- (010) YScFe2CGe2 surface (Cm, no. 8), 3.9 Å slab: PBEsol+DMFT γ_el 15.120 mJ/(mol K²)
- MoOBr2 (C2/m), +3.6% biaxial strain in the (100) plane: PBEsol+DMFT γ_el 6.416 mJ/(mol K²)
- FeSiAl (I4mm, no. 107): PBEsol+DMFT γ_el 19.047 mJ/(mol K²)
- ZrNiGe (Pnma, no. 62), uniaxial strain ε = -1% along [010]: PBEsol+DMFT γ_el 1.611 mJ/(mol K²)
- (110) Zr2Ti2VN5 surface (I4mm, no. 107), 4.4 Å slab: PBEsol+DMFT γ_el 20.90 mJ/(mol K²)
- Cr2Ir2CoNi (Pm, no. 6), 1/1 superlattice: PBEsol+DMFT γ_el 17.754 mJ/(mol K²)
- Ti2VSn2S10 (C2/m, no. 12), 2D slab, 2L: PBEsol+DMFT γ_el 42.72 mJ/(mol K²)
- ordered W0.75Mo0.25N (Fmm2, no. 42): PBEsol+DMFT γ_el 2.428 mJ/(mol K²)
- SrPdCuAsSb (P4/nmm, no. 129): PBEsol+DMFT γ_el 4.005 mJ/(mol K²)
- MoPtNi2 (I-4m2, no. 119): PBEsol+DMFT γ_el 11.180 mJ/(mol K²)
- Nb2Ir3 (I4/mmm): PBEsol+DMFT γ_el 10.945 mJ/(mol K²)
- NbAu2 (Immm, no. 71): PBEsol+DMFT γ_el 4.344 mJ/(mol K²)
- BaFePdP2 (F222, no. 22), lattice fixed to that of BaFeNiP2: PBEsol+DMFT γ_el 17.620 mJ/(mol K²)
- Mo2PtS6 (P-3m1, no. 164), lattice fixed to that of Zr2PtS6: PBEsol+DMFT γ_el 24.174 mJ/(mol K²)
- CoIr2 (P-3m1): PBEsol+DMFT γ_el 18.387 mJ/(mol K²)
- Mn (Fm-3m, no. 225), at a pressure of 10 GPa: PBEsol+DMFT γ_el 5.353 mJ/(mol K²); vs measured: Mn (phase not stated) at ambient pressure: Sommerfeld coefficient 13.8 mJ/(mol K²) (2 to 4 K)
- Ti3AlO (Cmcm): PBEsol+DMFT γ_el 10.015 mJ/(mol K²)
- Fe2S3 (R-3c, no. 167): PBEsol+DMFT γ_el 4.950 mJ/(mol K²)
- (10-10) LaNi2Ga surface (P6_3/mmc, no. 194), 3.6 Å slab: PBEsol+DMFT γ_el 6.848 mJ/(mol K²)
- TiVPd2Si4 (P4/mmm, no. 123): PBEsol+DMFT γ_el 16.040 mJ/(mol K²)
- Pd2BiTe (P-6m2), -2.4% uniaxial strain along [1-100]: PBEsol+DMFT γ_el 4.216 mJ/(mol K²)
- NiAg2Zn3 (P4/mmm, no. 123): PBEsol+DMFT γ_el 5.742 mJ/(mol K²)
- Ti3Fe4Ga (P4/mmm), (110) surface, 4.1 Å film: PBEsol+DMFT γ_el 71.568 mJ/(mol K²)
- Cr3Fe5 (Cmmm, no. 65): PBEsol+DMFT γ_el 52.328 mJ/(mol K²)
- Co2Pd2Ni3 (Cm, no. 8), sheared by +3% between the [010] and [100] axes: PBEsol+DMFT (remark: doubtful: differences from other cells or methods may come from unequal k-meshes, smearings or other settings) γ_el 234.85 mJ/(mol K²)
- Au7AgPdSn3 (Imm2, no. 44): PBEsol+DMFT γ_el 7.12 mJ/(mol K²)
- CoPtNi2Ge2 (P4mm, no. 99): PBEsol+DMFT γ_el 14.670 mJ/(mol K²)
- (10-10) La3CoGa3Ge2 surface (P-62m, no. 189), 12.4 Å slab: PBEsol+DMFT γ_el 15.264 mJ/(mol K²)
- W2MoS2Se2Te2 (P3m1, no. 156): PBEsol+DMFT γ_el 1.152 mJ/(mol K²)
- C15 TaV2: PBEsol+DMFT γ_el 17.646 mJ/(mol K²)
- VWSn (I4/mmm), (110) surface, 4.5 Å film: PBEsol+DMFT γ_el 19.245 mJ/(mol K²)
- NbAuAl (I4mm): PBEsol+DMFT γ_el 5.382 mJ/(mol K²)